* TiN(100) covered by MoP$_2$(010): r2SCAN+rVV10 work of separation per unit area 1.12 J/m2, shortest film–substrate distance 2.49 Å, Φ(MoP$_2$) − Φ(TiN) 2.11 eV
* F-43m InP(110) on F-43m NbFeSb(110): r2SCAN+rVV10 work of separation per unit area 2.50 J/m2, shortest film–substrate distance 2.21 Å, interface dipole 0.117 eV
* In(101)/TeO$_2$(100): r2SCAN+rVV10 (remark: this method failed its lab check) interface separation energy 0.57 J/m2, work of adhesion (capped at twice the metal surface energy) 0.57 J/m2, contact angle (CA) 84 deg
* LaFeO$_3$(100) covered by BaNbO$_3$(110): r2SCAN+rVV10 (remark: this method failed a lab check: work of separation) work of separation per unit area 3.34 J/m2
* PrAlO$_3$(10$\bar{1}$4) covered by SrNb$_2$O$_6$(010): r2SCAN+rVV10 work of separation per unit area 1.87 J/m2, shortest film–substrate distance 1.83 Å, interface dipole -0.78 eV
* Ag$_2$O$_3$(010) covered by Cr$_3$C$_2$(001): r2SCAN+rVV10 (remark: this method failed a lab check: work of separation) work of separation per unit area 7.83 J/m2
* MnPS$_3$(001) covered by Ti$_2$AlN(0001): r2SCAN+rVV10 (remark: this method failed a lab check: work of separation) work of separation per unit area 3.25 J/m2
* Zn(0001)/Al-terminated V$_2$AlC(0001): r2SCAN+rVV10 interface separation energy 1.56 J/m2, work of adhesion (capped at twice the metal surface energy) 1.15 J/m2, contact angle (CA) 0 deg, interfacial spacing d 2.46 Å
* Mg$_3$Sb$_2$(10$\bar{1}$1) covered by MnO$_2$(100): r2SCAN+rVV10 work of separation per unit area 1.90 J/m2, shortest film–substrate distance 1.88 Å, interface dipole 3.48 eV
* rhombohedral Al$_2$O$_3$(01$\bar{1}$2) covered by PbSb$_2$O$_6$(10$\bar{1}$1): r2SCAN+rVV10 work of separation per unit area 1.67 J/m2, shortest film–substrate distance 1.80 Å, interface dipole 0.455 eV
* R-3c Ga2O3(01-12) on F-43m AlP(110): r2SCAN+rVV10 work of separation per unit area 1.44 J/m2, shortest film–substrate distance 1.70 Å, interface dipole -1.01 eV
* NiAl(110)/diamond-type C(111): r2SCAN+rVV10 (remark: this method failed its lab check) interface separation energy 1.17 J/m2, work of adhesion (capped at twice the metal surface energy) 1.17 J/m2, contact angle (CA) 115 deg